Computed values

Crystal & Symmetry & Case & Functional & Result \\
\hline
TlAlCl4 & Pnma & - & DFT-HSE06 & calculated lowest direct bandgap 5.90 eV; bandgap calculated with spin–orbit coupling (SOC) 5.42 eV; calculated lowest direct energy gap with spin–orbit effects 5.46 eV \\
tetragonal ZrGaIn2 & I4/mmm, tetragonal & - & DFT-HSE06 & single-crystal elastic constant C13 42.54 GPa; single-crystal elastic constant C33 173.1 GPa; single-crystal elastic constant C44 67.41 GPa; Voigt-Reuss-Hill Poisson ratio ν_VRH 0.216; aggregate compressional wave velocity VP 4.787 km s⁻¹; transverse elastic wave velocity in the polycrystal 2.882 km s⁻¹ \\
tetragonal TcRh6Sn & P4/mmm, tetragonal & - & DFT-r2SCAN & n(Tc 4d) per atom summed over filled states 5.9; technetium 4d band centre (filled states only, Fermi level at zero) -3.29 eV; n(Rh 4d) per atom summed over filled states 8.2; rhodium 4d band centre (filled states only, Fermi level at zero) -3.02 eV; n(Sn 5s) per atom summed over filled states 1.3; tin 5s band centre (filled states only, Fermi level at zero) -8.43 eV \\
tetragonal Ta2Si & I4/mcm, tetragonal & element: Ta & r2SCAN, harmonic & frequency of the lowest-lying optic mode at the Brillouin-zone centre (r²SCAN, imaginary taken as negative) 109 cm⁻¹; maximum Γ-point phonon frequency ω_max (r²SCAN, no non-analytic term correction) 436 cm⁻¹; ω_min at cell-doubling q-points (r2SCAN, negative if imaginary) 64 cm⁻¹; r²SCAN minimum phonon frequency (negative if imaginary, otherwise set to 0) 0 cm⁻¹; highest phonon frequency calculated with r2SCAN 446 cm⁻¹; ⟨ωph⟩ (r2SCAN) 221 cm⁻¹ \\
SrGa2As2O & R3m & - & r2SCANh & calculated lowest direct bandgap 1.89 eV; bandgap calculated with spin–orbit coupling (SOC) 1.79 eV; density 5.11 g cm⁻³; ΔE vs. competing phases 10 meV atom⁻¹ \\
orthorhombic ordered TlOCl0.5Br0.5 & Pmm2, orthorhombic & atomically thin sheet, 1L & LAK & calculated energy gap 1.6 eV \\
rhombohedral Fe2TlSnO6 & R3, rhombohedral & As_{Sn}, substituted fraction x = 1/4 & MGGAC & largest on-site spin moment 4.061 Bohr magnetons \\
YRhSi & Pnma & - & linear response in r2SCAN & total EPC strength 0.39 \\